Computed values

When Al8As7N (F-43m) is calculated with r2SCAN+rVV10, the ΔEf is -0.58 eV atom⁻¹.